Within rev-vdW-DF2, CoS in F-43m is found to have a unit cell volume (Z = 4) of 120.4 Å³.
BaRuRhP2 in I-4m2 was studied in PET-MAD-S 1.6 (machine-learned potential), where its unit-cell volume (10 atoms) equals 200.3 Å³.
Within r2SCAN+rVV10, Mg2NbN3 in C2/c is found to have a unit cell volume of 292.6 Å³ and a number of atoms in the cell of 24.
WRu2Ni in I4/mmm was studied in SevenNet-0 (machine-learned potential), where its unit cell volume (8 atoms) equals 109.7 Å³.
Within r²SCAN, Fe7GaN2 in Fm-3m is found to have a unit cell volume of 437.6 Å³ and a number of formula units Z of 4.
BaCd(CO3)2 in R-3c was studied in r²SCAN, where its unit cell volume (hexagonal axes, 60 atoms) equals 832.2 Å³.
Within r²SCAN, NbV2N in C2/m is found to have a unit cell volume of 99.26 Å³ and a number of atoms in the cell of 8.
Within r2SCAN+rVV10, PtNi3O6 in R3 is found to have a volume of the unit cell (hexagonal axes) of 288.3 Å³ and a number of formula units Z of 3.
Within GGA-PBEsol, Ta2V2NbCr7Mo4 in I-42m is found to have a cell volume V (Z = 2) of 437.4 Å³.
LiInHfO4 in Imma was studied in r²SCAN, where its unit cell volume (Z = 4) equals 362.3 Å³ and its volume per atom equals 12.94 Å³.
Within LDA, Ta2VC3 in I4/mmm is found to have a conventional cell volume of 121.9 Å³ and a number of formula units Z of 2.
NpCo2B6 in Immm was studied in r²SCAN, where its unit cell volume equals 157.9 Å³ and its number of formula units Z equals 2.
Within r²SCAN, MnNiAs in P-62m is found to have a conventional cell volume (Z = 3) of 123.1 Å³.
Ba2RuIr3O12 in Cm was studied in r²SCAN, where its unit cell volume equals 507.6 Å³, its number of formula units Z equals 2 and its volume per atom equals 14.10 Å³.
NiPtRh2O6 in R3 was studied in r2SCAN+U, where its cell volume (hexagonal axes) equals 317.1 Å³, its number of formula units Z equals 3 and its volume per atom equals 10.57 Å³.
Mn2Sn2O5 in P-1 was studied in r2SCAN+U+rVV10, where its unit cell volume equals 492.1 Å³ and its number of formula units Z equals 4.
wurtzite BeTe in P63mc was studied in PBE+D3(BJ), where its conventional cell volume equals 87.07 Å³ and its number of formula units Z equals 2.
Li2MgSnCl6 in R3 was studied in r²SCAN, where its conventional cell volume (hexagonal axes, Z = 3) equals 671.4 Å³.
Within RPBE, ZnSb2O6 in P42/mnm is found to have a unit cell volume of 218.5 Å³, a number of formula units Z of 2 and a volume per atom of 12.14 Å³.
Th2CuAuAl6 in P4mm was studied in r²SCAN, where its unit cell volume equals 195.0 Å³ and its number of atoms in the cell equals 10.
Within r²SCAN, K2CuIn3Se6 in C2/c is found to have a unit cell volume (Z = 8) of 2827 Å³.
Ba4Fe6WO16 in C2 was studied in PBE+U, where its unit-cell volume equals 1057 Å³ and its number of atoms in the cell equals 54.
Within r²SCAN, Cu2Au5Zn in I4/mmm is found to have a unit-cell volume of 251.4 Å³ and a number of formula units Z of 2.
Within EAM (force field), Fe3Ni2Pd3 in Cmmm is found to have a unit cell volume of 205.5 Å³ and a number of atoms in the cell of 16.
Within r²SCAN, Sr2Zn in C2/m is found to have a volume of the unit cell of 478.7 Å³ and a number of formula units Z of 4.
paraelectric LiTaO3 was studied in r²SCAN, where its unit cell volume (hexagonal axes) equals 318.3 Å³ and its number of atoms in the cell equals 30.
ZrHf2SSe5 in P3m1 was studied in rVV10, where its unit cell volume (9 atoms) equals 228.3 Å³.
Within r2SCAN+rVV10, CdP8Te in P2 is found to have a cell volume V (Z = 5) of 1192 Å³.
Within GGA-PBEsol, CrTiNbN3 in P-3m1 is found to have a cell volume V (12 atoms) of 113.0 Å³.
Within r2SCAN+U, Mg11V5O16 in R-3m is found to have a conventional cell volume (hexagonal axes, 96 atoms) of 915.8 Å³.
GdCrIrO6 in P-31c was studied in r2SCAN+U, where its unit cell volume equals 221.4 Å³ and its number of atoms in the cell equals 18.
Within r²SCAN, VPd9Zn2 in P4/mmm is found to have a volume of the conventional unit cell of 174.0 Å³ and a number of formula units Z of 1.